Computed values

r²SCAN+rVV10 gives Cs3KTl2H6 (space group P-3m1, trigonal) a bulk modulus B of 15 GPa. r²SCAN+rVV10 predicts that CuAlSn2P4 (space group Pmn21) has a bulk modulus B of 83 GPa. r²SCAN+U gives Ca3CoNb2O9 (space group P2_1/c, monoclinic) a bulk modulus B of 158 GPa. DFT (r2SCAN) predicts that yttrium sulfide (Y2S3) (space group P2_1/m, monoclinic) has a bulk modulus B of 76 GPa. DFT (r2SCAN) gives SrCaAg2Zn2 (space group P-3m1, trigonal) a bulk modulus B of 45 GPa. DFT (r2SCAN) gives KNa2PO4 (space group P2_1/c, monoclinic) a bulk modulus B of 43 GPa. r²SCAN+U gives NiVO4 (space group C2/c, monoclinic) a bulk modulus B of 92 GPa. DFT (r2SCAN) predicts that Nb4AlSb2 (space group I4/mcm, tetragonal) has a bulk modulus B of 127 GPa.